Calculated properties

PBEsol+D3(BJ)+SOC predicts that tetragonal Ge2 W1 in No. 139 has a density of states within about 0.2 eV of the Fermi level of 0.283 states/eV per atom and a mean Fermi velocity of 4.410 10⁵ m/s.

r2SCAN+rVV10 gives Na2HgIn2I6 in P-1 a mean Bader charge (Na) of 0.88 e, a mean Bader charge (Hg) of -0.03 e, a mean Bader charge (In) of 0.91 e and a mean Bader charge (I) of -0.59 e.

DFT-r2SCAN gives normal spinel Mg$_{2}$TiO$_{4}$ a field gradient Vzz (Mg) of 0.28 ×10²¹ V/m², a field gradient's asymmetry (Mg) of 0.00, a quadrupole coupling size (Mg) of 1.36 MHz, a highest NQR line (Mg) of 0.409 MHz, a field gradient Vzz (Ti) of 0.00 ×10²¹ V/m² and a field gradient Vzz (O) of 2.45 ×10²¹ V/m².

r2SCAN+U predicts that tetragonal Bi1 Ni1 O6 Sr2 in No. 87 has a field gradient Vzz (Sr) of -5.53 ×10²¹ V/m², a field gradient's asymmetry (Sr) of 0.00, a quadrupole coupling size (Sr) of 40.8 MHz, a highest NQR line (Sr) of 6.79 MHz, a field gradient Vzz (Bi) of -18.9 ×10²¹ V/m² and a field gradient's asymmetry (Bi) of 0.00.

HSE06 + SOC gives holes in tetragonal As1 In1 S4 in No. 82 a Seebeck coefficient at 300 K (doping 1e+18 per cm³) of 589 μV/K, a Seebeck coefficient at 300 K (doping 1e+19 per cm³) of 393 μV/K, a Seebeck coefficient at 300 K (doping 1e+20 per cm³) of 214 μV/K and a Seebeck coefficient at 300 K (doping 1e+21 per cm³) of 114 μV/K.

PBEsol+DMFT at 600 K with a fixed double counting predicts that hexagonal B1 Fe4 Lu1 in No. 191 has a magnetic ions' share of the states at the poorer edge of the gap by DMFT, taken as 0 if there is no gap or a wide band sets it of 0.00 % and a mean lasting moment of the Fe atoms by DMFT of 1.23 μB.

DFT-PBEsol gives LuSb2O4Cl in P4/mmm (remark: doubtful) a static dielectric constant of 32.9.

DFT-r2SCAN gives monoclinic Au4 Ba3 Cu2 in No. 12 a volume of 27.2 Å³/atom.

r2SCAN+U gives orthorhombic O12 Pu3 Rb4 Y1 in No. 71 a calculated band gap with spin-orbit coupling of 1.02 eV.

DFT-HSE06 gives Ti3Mo2 in R-3m (+2% biaxial strain in the (0001) plane) a lowest optical phonon at the zone centre (negative if imaginary) of 123.7 cm⁻¹.

MACE-MPA-0 (machine-learned potential) gives rhombohedral N1 Na3 O3 Se1 in No. 161 (remark: without LO-TO splitting) a highest zone-center phonon frequency of 880 cm-1.

DFT-r2SCAN gives cubic Fe4 Pt1 W1 in No. 216 an interband ε2 (0.5 eV) of 53, an interband ε2 (0.75 eV) of 68, an interband ε2 (1 eV) of 59, an interband ε2 (1.25 eV) of 42, an interband ε2 (1.5 eV) of 33 and an interband ε2 (2 eV) of 29.

r2SCAN+rVV10 with HSE06 band edges gives a hexagonal Cr$_{2}$AlC(0001)/cubic Bi$_{12}$SiO$_{20}$(100) stack (remark: this method failed a lab check: a barrier's change between two metals on one substrate) a hole barrier of 2.34 eV.

PET-MAD-S 1.6 (machine-learned potential) gives a neutral Zn-on-Ge antisite (5-fold site) in Sr2ZnGa4Ge3 in P-4m2 (30-atom cell, from the pure elements) a formation energy of -0.40 eV.

DFT-r2SCAN predicts that hexagonal Ge6 Mg1 V6 in No. 191 has a mean Bader basin volume (Mg) of 5.7 Å³, a mean Bader basin volume (V) of 11.1 Å³ and a mean Bader basin volume (Ge) of 20.8 Å³.

DFT-r2SCAN gives triclinic F6 H1 Sn1 Tl1 in No. 1 a formation energy of -2.31 eV/atom.

DFT-r2SCAN predicts that orthorhombic CuS in No. 63 has a rms displacement along one axis at 0 K (Cu) of 0.055 Å and a rms displacement along one axis at 0 K (S) of 0.051 Å.

r2SCAN+rVV10 predicts that the hexagonal Cr$_{2}$AlC(0001)/hexagonal BN(0001) interface (remark: this method failed a lab check: work of separation) has a work of separation of 0.97 J/m².

vdW-DF predicts that tetragonal Al1 Ga1 V1 Zn1 in No. 119 (superlattice with 3/3 periodicity) (remark: doubtful: it includes the strain energy of another functional's geometry) has a formation energy of -0.06 eV/atom.

DFT-r2SCAN predicts that La2Pt3Al4Si2 in Cmmm has a width of hyperbolic range of 0.00 eV and a mean interband ε2 from 800 to 2500 nm of 35.

DFT-r2SCAN gives In4Co4BiSb3 in P-43m (+2% uniaxial strain along [110]) a lowest optical phonon at the zone centre (negative if imaginary) of 56.94 cm⁻¹.

r2SCAN+U gives monoclinic Fe1 Nb1 O4 in No. 12 a mean phonon frequency (Fe) of 251 cm-1, a mean phonon frequency (Nb) of 267 cm-1 and a mean phonon frequency (O) of 431 cm-1.

r2SCAN+rVV10 predicts that AgIn3As2Te2 in P-4m2 has a shear modulus of 19 GPa and a Young's modulus of 50 GPa.

DFT-PBEsol predicts that the (11-20) surface of MgPb2S2Se in P3m1 (8.1 Å film) has a calculated smallest direct gap of 1.749 eV.